Simulation summary

compound & symmetry & experiment & theory & computed band gap [eV] \\
\hline
Cd1 Pd2 Ra2 & Immm & - & r²SCAN & 0.00 \\
rock-salt barium monoxide & - & band gap 4.0 eV (rocksalt) & GW (G0W0@r²SCAN) & 3.84 \\